Formula, Symmetry, Method, Result
ordered Zr0.5Ti0.5Sb0.5P0.5, "P-6m2, hexagonal", r2SCAN, unscreened free-electron (Drude) plasma energy 2.21 eV; unscreened plasma energy (minimum over polarisation directions) 1.94 eV; energy of the lowest-lying plasmon 18.23 eV; solar absorptance α_s (opaque) 48 %; visible light transmission (VLT) through a 10 nm film 27 %; spectral extent of optical hyperbolicity 0.00 eV
Ba2Ag3AuGa4, P-4m2, r2SCAN, unscreened free-electron (Drude) plasma energy 4.34 eV; unscreened plasma energy (minimum over polarisation directions) 2.89 eV; energy of the lowest-lying plasmon 10.59 eV; −ε′/ε″ (633 nm) 0.93; solar absorptance α_s (opaque) 32 %; visible light transmission (VLT) through a 10 nm film 33 %
Mg7Au intermetallic, "Fm-3m, cubic", r2SCAN, unscreened free-electron (Drude) plasma energy 7.23 eV; energy of the lowest-lying plasmon 11.20 eV; −ε′/ε″ (633 nm) 2.4; solar absorptance α_s (opaque) 13 %; visible light transmission (VLT) through a 10 nm film 24 %; ⟨ε_2^inter⟩ (800–2500 nm) 55
Y2RuRhZn intermetallic, "Imm2, orthorhombic", r2SCAN, unscreened free-electron (Drude) plasma energy 3.74 eV; unscreened plasma energy (minimum over polarisation directions) 3.62 eV; energy of the lowest-lying plasmon 12.47 eV; solar absorptance α_s (opaque) 44 %; visible light transmission (VLT) through a 10 nm film 29 %; spectral extent of optical hyperbolicity 0.00 eV